Calculated properties

GaAl4 in I4/mmm by r2SCAN → spectral width of the hyperbolic regime 0.00 eV, mean imaginary part of the interband dielectric function from 800 to 2500 nm 57